C40 VSi₂, +2.25% shear strain between [11-20] and [1-100]; SevenNet-l3i5 (machine-learned potential); energy relative to the unstrained cell 1.547 meV/atom; shear stress 1.727 GPa
RbCs₂Ge₂Br₇ (C2/m); r²SCAN+rVV10; electron mass (along a) 0.19 m_e; electron mass (along b) 0.20 m_e; electron mass (normal to the ab plane) 11 m_e
TlNa₅F₈ (I-4); r²SCAN; formation energy -2.69 eV/atom
Ag₃In on an AlGaN₂(10-10) substrate; r²SCAN; interface energy 1.59 J/m²
MoSi₂(110) [I4/mmm] grown on MoTe₂(0001) [P6₃/mmc], fit 2; r²SCAN+rVV10; shortest distance across 2.81 Å; interface dipole -0.0102 eV
Ga₄Pd₃IrY₂ (P-4m2); r²SCAN; electrons per atom (filled shells, Ga 4s) 1.1; band centre from the Fermi level (filled shells, Ga 4s) -6.96 eV; electrons per atom (filled shells, Ga 4p) 2.2; band centre from the Fermi level (filled shells, Ga 4p) -3.16 eV
RhCs₂Br₄F₂ (I4/mmm); r²SCAN+rVV10; magnetisation 0.043 T
In3AlPAs3 (R3m), -3% uniaxial strain along [1-100]; HSE (remark: without LO-TO splitting); highest zone-center phonon frequency 370 cm-1
ZnCd₄S₄Se (R3m); r²SCAN; mean electron effective mass 0.15 m_e
Dion–Jacobson layered perovskite Ta₃Ba₂CsO₁₀; HSE; computed least direct gap 3.81 eV
ZrPd2Pt5 (Fmmm); r²SCAN; mean Bader charge (Zr) 1.93 e; mean Bader charge (Pd) -0.01 e; mean Bader charge (Pt) -0.38 e
PdTe₂ on a GaN(10-10) substrate; r²SCAN with HSE06 band edges (remark: this method failed its lab check); electron barrier 1.15 eV; hole barrier 2.00 eV
AlRu₆Ti₅ (Immm); GGA-PBEsol; density of states within about 0.4 eV of the Fermi level 0.345 states/eV per atom; shear modulus (Hill average) 115.1 GPa; Young's modulus (Hill average) 296.3 GPa; Poisson's ratio (Hill average) 0.288; longitudinal speed of sound in a polycrystal 6.681 km/s; transverse speed of sound in a polycrystal 3.648 km/s
CoUSi₂ (Cmcm); r²SCAN; field gradient Vzz (Co) -0.60 ×10²¹ V/m²; field gradient's asymmetry (Co) 0.98; quadrupole coupling size (Co) 6.12 MHz; highest NQR line (Co) 1.18 MHz
Al₄Ru₅W (P4/mmm); GGA-PBEsol; lowest optical phonon at the zone centre (negative if imaginary) 73.71 cm⁻¹
CdAs₂ (I4₁22), -4.5% biaxial strain in the (110) plane, other dimensions held; r²SCAN; computed band gap 0.89 eV; vs experiment: unstrained CdAs2 (I4122): band gap = 1.0 eV (approximate value, crystalline)
InCdCsI₄ (P2₁/m); r²SCAN+rVV10; computed band gap 2.73 eV
NiPtTi₂Ge₂ (R3m); GGA-PBEsol; lowest optical phonon at the zone centre (negative if imaginary) 109.2 cm⁻¹
NpTl₂RbCl₆ (R3); HSE; computed band gap 3.66 eV
KMg₄SbBi₂ (P4/mmm), +1.6% uniaxial strain along [001]; HSE; lowest optical phonon at the zone centre (negative if imaginary) 41.56 cm⁻¹
TiH₂(101) [I4/mmm] grown on NbAs(103) [I4₁md]; r²SCAN+rVV10; work of separation 1.84 J/m²; shortest distance across 2.00 Å; contact potential -0.73 eV
C₁₁H₁₆Cl₃N₅Pd (P-1), Br on the Cl site (Br_Cl), site 2i at 0.28 0.17 0.53, in equilibrium with the phases into which the crystal would decompose; r²SCAN+rVV10 with HSE06 band edges; formation energy with Fermi level in mid gap -0.02 eV
PdNi₂Mg₈ (C2/m); r²SCAN; mean Bader basin volume (Mg) 7.4 Å³; mean Bader basin volume (Ni) 42.9 Å³; mean Bader basin volume (Pd) 47.4 Å³
SiO₂(100) [I-42d] grown on Al(100) [Fm-3m]; r²SCAN+rVV10 (remark: this method missed its lab check); electronic permittivity of the film along the normal 2.20